Calculations on MnSe₂Te₄W₂ (space group #156) with r2SCAN+rVV10 (remark: not the ground state) yield a volume of the unit cell (9 atoms) of 224.4 Å³.
Calculations on CoFeS₄ (space group #14) with r²SCAN yield a volume of the unit cell of 163.4 Å³, a number of atoms in the cell of 12 and a volume per atom of 13.62 Å³.
Calculations on Ag₂AlGeSr (space group #44) with PET-OMat-S (machine-learned potential) yield a volume of the unit cell of 222.3 Å³, a number of formula units Z of 2 and a volume per atom of 22.23 Å³.
With PET-OMat-S (machine-learned potential), we obtain for ZrHfFe4 (space group F-43m) a volume of the unit cell of 341.6 Å³ and a number of formula units Z of 4.
With SevenNet-0 (machine-learned potential), we obtain for Ba₆O₂PbSn (space group #123) a volume of the unit cell (Z = 1) of 339.8 Å³.
With r²SCAN, we obtain for AlNSr (space group #129) a volume of the unit cell of 112.3 Å³, a number of formula units Z of 2 and a volume per atom of 18.71 Å³.
Calculations on Ni₇Sn₈ (space group #10) with r²SCAN yield a volume of the unit cell of 255.5 Å³ and a number of formula units Z of 1.
Calculations on PtS₄W (space group #10) with vdW-DF-cx yield a volume of the unit cell of 109.7 Å³ and a number of formula units Z of 1.